Computed values

formula  symmetry  theory  remark  result
Ba<sub>3</sub>Zn<sub>2</sub>As<sub>4</sub>  C2/m, #12  HSE06+SOC  -  equilibrium electron-hole pair density of the undoped crystal at 300 K 3.3e+19 cm⁻³; equilibrium electron-hole pair density of the undoped crystal at 600 K 6.1e+19 cm⁻³; equilibrium electron-hole pair density of the undoped crystal at 900 K 9.2e+19 cm⁻³
MgCuP  Pnma, #62  HSE06+SOC  -  equilibrium electron-hole pair density of the undoped crystal at 300 K 1.1e+15 cm⁻³; equilibrium electron-hole pair density of the undoped crystal at 600 K 3.5e+17 cm⁻³; equilibrium electron-hole pair density of the undoped crystal at 900 K 3.2e+18 cm⁻³
Hf<sub>2</sub>N<sub>2</sub>S  P-3m1, #164  r²SCAN+SOC  -  equilibrium electron-hole pair density of the undoped crystal at 600 K 3.3e+14 cm⁻³; equilibrium electron-hole pair density of the undoped crystal at 900 K 3e+16 cm⁻³
CuInZrS<sub>3</sub>  Cmcm, #63  HSE06+SOC  -  equilibrium electron-hole pair density of the undoped crystal at 600 K 1.8e+15 cm⁻³; equilibrium electron-hole pair density of the undoped crystal at 900 K 1.4e+17 cm⁻³
Cu2Al2Se3S  C2  r²SCAN+SOC  -  equilibrium electron-hole pair density of the undoped crystal at 900 K 1.5e+15 cm⁻³
Cu<sub>2</sub>GaAlTe<sub>4</sub>  I-4, #82  r²SCAN+SOC  The undoped crystal's own electrons and holes change the coefficient by 10 μV/K or more up to 10¹⁸ per cm³ at 900 K, and the second set's often at heavier doping and lower temperature too. Those values hang on the gap, and on giving electrons and holes the same relaxation time. r2SCAN usually makes a gap too narrow. HSE06 gives these bands a gap of 1.39 eV  equilibrium electron-hole pair density of the undoped crystal at 600 K 9.8e+15 cm⁻³; equilibrium electron-hole pair density of the undoped crystal at 900 K 3.5e+17 cm⁻³
Ca<sub>2</sub>MgSb<sub>2</sub>  Cmc2<sub>1</sub>, #36  HSE06+SOC  -  equilibrium electron-hole pair density of the undoped crystal at 600 K 5e+15 cm⁻³; equilibrium electron-hole pair density of the undoped crystal at 900 K 1.6e+17 cm⁻³